monoclinic HgCdO₂(100) on a cubic GeTe(100) substrate by r2SCAN+rVV10 -> separation work 0.71 J/m², minimum distance across the interface d_min 1.79 Å, dipole potential step across the interface 0.01 eV
hexagonal Cr₂AlC(0001) on a hexagonal Ti₂AlC(0001) substrate by r2SCAN+rVV10 -> separation work 5.09 J/m², minimum distance across the interface d_min 2.40 Å, Φ(Cr₂AlC) − Φ(Ti₂AlC) -0.07 eV
cubic SrF₂(111) on an orthorhombic SrCaSi(001) substrate by r2SCAN+rVV10 -> separation work 0.57 J/m², minimum distance across the interface d_min 2.18 Å, dipole potential step across the interface -0.44 eV
P-1 Bi4O7(010) on R-3m RbDyS2(0001) by r2SCAN+rVV10 -> separation work 1.40 J/m², minimum distance across the interface d_min 2.75 Å, dipole potential step across the interface 2.52 eV
L-Mg₂NF(001) on a cubic PbS(100) substrate by r2SCAN+rVV10 -> separation work 0.96 J/m², minimum distance across the interface d_min 2.64 Å, dipole potential step across the interface -0.69 eV
tetragonal ZnGa₂S₄(100) on a tetragonal SrWO₄(001) substrate by r2SCAN+rVV10 -> separation work 0.375 J/m², minimum distance across the interface d_min 1.92 Å, dipole potential step across the interface 1.16 eV
tetragonal NbTe₄(100) on a tetragonal CdZnTe₂(100) [zincblende (110)] substrate by r2SCAN+rVV10 (remark: this method failed a lab check: work of separation) -> separation work 0.36 J/m²
rhombohedral MoS₂(0001) on a rhombohedral CuRhO₂(10-11) substrate by r2SCAN+rVV10 -> separation work 0.64 J/m², minimum distance across the interface d_min 2.40 Å, dipole potential step across the interface -0.62 eV
orthorhombic CsS(101) on a cubic BaZrO₃(110) substrate by r2SCAN+rVV10 -> separation work 0.705 J/m², minimum distance across the interface d_min 2.78 Å, dipole potential step across the interface -3.02 eV
Cmcm TiSi2(010) on Fm-3m MnS(100) by r2SCAN+rVV10 (remark: this method failed a lab check: work of separation) -> separation work 2.23 J/m²
Pm-3m HoMg(100) on P-6m2 TaN(10-11) by r2SCAN+rVV10 -> separation work 3.51 J/m², minimum distance across the interface d_min 2.51 Å, Φ(HoMg) − Φ(TaN) -1.25 eV
Pm-3n Cr3Si(110) on P21/m HfSe3(001) by r2SCAN+rVV10 (remark: this method failed a lab check: work of separation) -> separation work 3.20 J/m²
cubic La₂Hf₂O₇(110) on a zinc-blende AlSb(110) substrate by r2SCAN+rVV10 -> separation work 0.81 J/m², minimum distance across the interface d_min 1.76 Å, dipole potential step across the interface -1.38 eV
interface between Cd(0001) and anti-anatase-structured Mo₂N(001) by r2SCAN+rVV10 -> ideal work of separation (W_sep) 1.75 J/m², work of adhesion (limited to the metal's work of cohesion) 0.92 J/m², Young's contact angle 0 deg, metal–substrate distance 2.44 Å
Fm-3m HfN(100) on R-3m KTbS2(10-11) by r2SCAN+rVV10 (remark: this method failed a lab check: work of separation) -> separation work 0.65 J/m²
cubic YP(100) on a rhombohedral MoS₂(0001) substrate by r2SCAN+rVV10 (remark: this method failed a lab check: work of separation) -> separation work 0.44 J/m²